GGA-PBEsol predicts that HfZr₃Cu₂ (space group P4mm) has a conventional cell volume of 111.3 Å³, a number of formula units Z of 1 and a volume per atom of 18.55 Å³. r²SCAN predicts that Cu2O(SO4) (space group C2/m) has a conventional cell volume of 381.1 Å³, a number of atoms in the cell of 32 and a volume per atom of 11.91 Å³. r²SCAN+rVV10 predicts that Zr5Ti7O24 (space group Pc) has a unit cell volume of 764.6 Å³ and a number of formula units Z of 2. MACE-MPA-0 (machine-learned potential) gives A15 Nb₃Sn a conventional cell volume (Z = 2) of 152.1 Å³. r²SCAN gives MnW₆O₁₂ (space group R-3) a unit cell volume (hexagonal axes, Z = 3) of 692.0 Å³. r²SCAN predicts that CdSc₄C₂S (space group P-6m2) has a cell volume V of 136.8 Å³ and a number of atoms in the cell of 8. HSE06+D3 predicts that CuScTe₂ (space group I-42d) has a unit cell volume of 466.2 Å³ and a number of atoms in the cell of 16. MACE-MPA-0 (machine-learned potential) gives sulvanite Cu3VS4 (space group P-43m) a cell volume V of 160.9 Å³, a number of atoms in the cell of 8 and a volume per atom of 20.11 Å³. rev-vdW-DF2 gives ordered BCl₁.₅I₁.₅ (space group P-6) a unit cell volume of 279.0 Å³, a number of atoms in the cell of 8 and a volume per atom of 34.87 Å³. r²SCAN+rVV10 predicts that SrPtSb (space group P-6m2) has a volume of the conventional unit cell (Z = 3) of 239.8 Å³ and a volume per atom of 26.65 Å³. r²SCAN predicts that Tl₄MoO₅ (space group I4) has a cell volume of 372.2 Å³ and a number of atoms in the cell of 20. r²SCAN gives Ta₃Co₄Ge₄ (space group Immm) a unit cell volume of 300.4 Å³ and a number of formula units Z of 2. r²SCAN predicts that Gd5Ru2O12 (space group C2/m) has a unit cell volume of 516.4 Å³ and a number of formula units Z of 2. GGA-PBEsol gives TiNbGe₂ (space group Cmmm) a volume of the unit cell (Z = 2) of 128.3 Å³. PET-OMat-S (machine-learned potential) predicts that IrCoCdSi (space group P4mm) has a unit cell volume of 56.18 Å³ and a number of atoms in the cell of 4. vdW-DF-cx predicts that LaCuP (space group I4₁md) has a volume of the unit cell (12 atoms) of 236.7 Å³.